Computed values

According to r2SCAN+U, monoclinic V₇Ba₈O₂₂ [C2/m] has a barium phonon band centre of 98 cm^-1, a vanadium phonon band centre of 350 cm^-1 and an oxygen phonon band centre of 382 cm^-1.
According to r²SCAN, In2AlP3 [I-4m2] has an indium phonon band centre of 124 cm^-1, an aluminum phonon band centre of 294 cm^-1 and a phosphorus phonon band centre of 295 cm^-1.
At the r²SCAN level, tetragonal Os₂EuP₂ [I4/mmm] shows a europium phonon band centre of 83 cm^-1, an osmium phonon band centre of 139 cm^-1 and a phosphorus phonon band centre of 339 cm^-1.
At the r²SCAN level, tetragonal AlAg₂BS₄ [I-4] shows a silver phonon band centre of 72 cm^-1, an aluminum phonon band centre of 326 cm^-1, a boron phonon band centre of 555 cm^-1 and a sulfur phonon band centre of 281 cm^-1.
According to r²SCAN, Ba3Hf2ZrO9 [P-3m1] has a barium phonon band centre of 100 cm^-1, a hafnium phonon band centre of 166 cm^-1, a zirconium phonon band centre of 236 cm^-1 and an oxygen phonon band centre of 371 cm^-1.
According to r2SCAN+rVV10, rhombohedral PaKAs₂ [R-3m] has a potassium phonon band centre of 118 cm^-1, a protactinium phonon band centre of 107 cm^-1 and an arsenic phonon band centre of 146 cm^-1.
At the r2SCAN+rVV10 level, delta-GeS₂ shows a germanium phonon band centre of 209 cm^-1 and a sulfur phonon band centre of 253 cm^-1.
At the r2SCAN+rVV10 level, tetragonal MoCu₂Se₄ [P-42m] shows a copper phonon band centre of 153 cm^-1, a molybdenum phonon band centre of 240 cm^-1 and a selenium phonon band centre of 157 cm^-1.
At the r²SCAN level, rhombohedral ZnSiF₆ [R-3] shows a zinc phonon band centre of 186 cm^-1, a silicon phonon band centre of 565 cm^-1 and a fluorine phonon band centre of 364 cm^-1.
According to r2SCAN+U, triclinic CrCaP₂O₇ [P-1] has a calcium phonon band centre of 196 cm^-1, a chromium phonon band centre of 229 cm^-1, a phosphorus phonon band centre of 645 cm^-1 and an oxygen phonon band centre of 519 cm^-1.
At the r²SCAN level, monoclinic TiPtSr₂O₆ [P2₁/c] shows a strontium phonon band centre of 132 cm^-1, a platinum phonon band centre of 204 cm^-1, a titanium phonon band centre of 303 cm^-1 and an oxygen phonon band centre of 413 cm^-1.
At the r²SCAN level, monoclinic W₂YLiO₈ [P2/c] shows a lithium phonon band centre of 294 cm^-1, an yttrium phonon band centre of 173 cm^-1, a tungsten phonon band centre of 195 cm^-1 and an oxygen phonon band centre of 469 cm^-1.
At the r²SCAN level, 6H-perovskite Ir₂MgBa₃O₉ shows a barium phonon band centre of 99 cm^-1, a magnesium phonon band centre of 289 cm^-1, an iridium phonon band centre of 194 cm^-1 and an oxygen phonon band centre of 394 cm^-1.
At the r²SCAN level, monoclinic In₃Cu₃O₈ [P2₁/c] shows a copper phonon band centre of 234 cm^-1, an indium phonon band centre of 166 cm^-1 and an oxygen phonon band centre of 439 cm^-1.
At the r2SCAN+rVV10 level, orthorhombic PdS₂ shows a first moment of the normalized phonon density of states of 245 cm^-1, an equivalent Debye temperature for the first phonon frequency moment of 470 K, a max. phononic bandgap width of 67 cm^-1, a zero-point energy of 45.5 meV per atom and a constant-volume specific heat (Cv, 298 K) of 0.383 J/(g K).
At the r²SCAN level, orthorhombic ZnMg₂F₆ [Pnnm] shows a magnesium phonon band centre of 339 cm^-1, a zinc phonon band centre of 193 cm^-1 and a fluorine phonon band centre of 308 cm^-1.